Calculated properties

Compound & Space group & Method & Result \\
\hline
MgZn4Co6O16 & Cm & r²SCAN+U & number of electrons in occupied 3d states per Zn atom 9.9; occupied Zn 3d band center relative to the valence band maximum -4.86 eV; number of electrons in occupied 3d states per Co atom 7.0; occupied Co 3d band center relative to the valence band maximum -3.16 eV; number of electrons in occupied 2p states per O atom 5.0; occupied O 2p band center relative to the valence band maximum -3.45 eV \\
tetragonal ZnCoZr2 & P4/mmm & r²SCAN & number of electrons in occupied 4d states per Zr atom 3.4; DOS-weighted average of E − E_F over occupied Zr 4d states -1.87 eV; number of electrons in occupied 3d states per Co atom 7.7; DOS-weighted average of E − E_F over occupied Co 3d states -2.38 eV; number of electrons in occupied 3d states per Zn atom 9.9; DOS-weighted average of E − E_F over occupied Zn 3d states -7.21 eV \\
SrPtZnGe2 & I-4m2 & r²SCAN & number of electrons in occupied 4p states per Ge atom 3.4; DOS-weighted average of E − E_F over occupied Ge 4p states -3.20 eV \\
monoclinic Hf2CrK2S6 & C2/m & r²SCAN & number of electrons in occupied 3p states per K atom 6.0; occupied K 3p band center relative to the valence band maximum -15.09 eV; number of electrons in occupied 3d states per Cr atom 4.7; occupied Cr 3d band center relative to the valence band maximum -2.30 eV; number of electrons in occupied 5d states per Hf atom 2.6; number of electrons in occupied 3p states per S atom 4.8 \\